formula, space group, functional, Drude plasma energy ħΩ_p [eV], square root of the mean-square Fermi velocity [×10⁵ m/s], figure of merit ρ0λ [×10⁻¹⁶ Ω m²], "ωp,min [eV]", largest principal plasma frequency [eV], ρλ product along the best axis [×10⁻¹⁶ Ω m²]
ScIn, "P4/mmm, No. 123", r2SCAN, 3.98, 4.98, 17.6, 3.89, 4.02, 16.8
SrYNiO4, "I4mm, No. 107", r2SCAN+U, 2.05, 3.96, 48.6, 0.82, 2.45, 34.6